Computed values

When a film of TaMoN(001) on ScNiSb(100) is calculated with r2SCAN+rVV10, the minimum interfacial distance is 1.84 Å and the interface dipole potential is -1.03 eV.
When a film of SrPd₅(11-21) on Mg₂SiO₄(010) is calculated with r2SCAN+rVV10, the minimum interfacial distance is 2.11 Å and the interface dipole potential is -0.231 eV.
We ran r2SCAN+rVV10 on Fm-3m Ag(110) on Pnma NdScO3(001) and found that its minimum interfacial distance is 2.20 Å and its interface dipole potential is 0.440 eV.
We ran r2SCAN+rVV10 on a film of LaMg(100) on RbCaF₃(100) and found that its minimum interfacial distance is 2.63 Å and its interface dipole potential is 2.45 eV.